C6H8Cl2O4Pb2 (P21/c)
functional: r2SCAN shifted to the HSE06 gap + SOC
refractive index at long wavelengths: 1.95
electronic permittivity: 3.82
refractive index at 589 nm: 2.01
birefringence at long wavelengths: 0.163
birefringence at 589 nm: 0.184
Abbe number: 23

Fe5Si3O12 (Cc, no. 9)
functional: r2SCAN+U
magnetic moment: 0.25 μB per atom

ordered FeSe0.5S1.5 (Pm, no. 6)
functional: DFT-r2SCAN
electron mass (at 5° from [101]): 1.1 m_e
electron mass (along b): 2.5 m_e
electron mass (at 6° from [10−1]): 4.1 m_e

LiC5H3O2N4·2H2O (P1, no. 1), electron transport
functional: r2SCAN + SOC
Seebeck coefficient at 300 K (doping 1e+18 per cm³): -633 μV/K
Seebeck coefficient at 300 K (doping 1e+19 per cm³): -434 μV/K
Seebeck coefficient at 300 K (doping 1e+20 per cm³): -239 μV/K
Seebeck coefficient at 300 K (doping 1e+21 per cm³): -71 μV/K

rhodium monoboride (Pnma, no. 62)
functional: DFT-r2SCAN
plasma frequency: 1.20 eV
rms Fermi velocity: 2.40 ×10⁵ m/s
resistivity times mean free path: 88.5 ×10⁻¹⁶ Ω m²
lowest plasma frequency: 1.13 eV
highest plasma frequency: 1.32 eV
resistivity times mean free path along best axis: 87.6 ×10⁻¹⁶ Ω m²

In5GaAsP3Sb2 (P1, no. 1)
functional: HISS
hole mass (harmonic mean over directions): 0.145 m_e
energy of mixing from In5GaP4Sb2 and In5GaAs4Sb2 in the C222 structure: 1.436 meV/atom

ScAu2Zn (Fm-3m, no. 225)
functional: DFT-PBEsol
density of states within about 0.2 eV of the Fermi level: 0.476 states/eV per atom
mean Fermi velocity: 7.408 10⁵ m/s
Drude plasma energy (mean over directions): 6.550 eV
resistivity times mean free path, ρλ (mean over directions): 9.261 10⁻¹⁶ Ω m²

Gd3LuGe4O14 (R-3m, no. 166)
functional: DFT-r2SCAN
density: 7.81 g/cm³
energy above competing phases: 8 meV/atom
cohesive energy: 6.05 eV/atom

Ba4Ge2Bi5 (P2/m, no. 10)
functional: r2SCAN+rVV10
electrons per atom (filled shells, Bi 6s): 1.8
band centre from the Fermi level (filled shells, Bi 6s): -10.70 eV
electrons per atom (filled shells, Bi 6p): 3.8
band centre from the Fermi level (filled shells, Bi 6p): -2.20 eV

Ti2V2Mn (I4/mmm), (101) surface, 11.8 Å film
functional: DFT (LDA)
work function: 3.56 eV

Ca2ZrWO6 (P21/c, no. 14)
functional: r2SCAN+U
shear modulus: 79.4 GPa
Young's modulus: 206 GPa
Poisson ratio: 0.30
density: 5.99 g/cm³
hydrostatic bulk modulus: 170 GPa
universal anisotropy index: 0.55

Nb2SnC MAX phase (P63/mmc)
functional: DFT-r2SCAN
share of the positive part of the expansion at 300 K that modes with a negative Grüneisen parameter cancel, by r2SCAN: 0.00 %
mean linear thermal expansion at 300 K in the full quasi-harmonic approximation by r2SCAN: 7.9 10⁻⁶/K
expt.: linear thermal expansion coefficient = 7.8 10⁻⁶/K (211 MAX phase, polycrystal, dilatometry)

LaRh2B2C (I4/mmm, no. 139)
functional: DFT-r2SCAN
plasma energy: 4.5 eV
root mean square Fermi speed: 0.56 ×10⁶ m/s
coupling weighted logarithmic mean phonon energy: 22 meV
coupling weighted root mean square phonon energy: 45 meV
lambda times mean square phonon energy: 610 meV²
phonon energy below which half of lambda lies: 17 meV

Rb2WO2F4 (C2/m), on the lattice of K2WO2F4
functional: DFT-r2SCAN
lowest optical phonon at the zone centre (negative if imaginary): 76.82 cm⁻¹
mean electronic relative permittivity: 2.674
long-wavelength refractive index (mean over directions): 1.635

VTaCN (P-6m2)
functional: MACE-MPA-0 (machine-learned potential)
lowest optical phonon at the zone centre (negative if imaginary): 64.33 cm⁻¹

CeCuGe (P63/mmc)
functional: DFT-r2SCAN
log moment slope with log volume: 0.29
hydrostatic bulk modulus: 77.7 GPa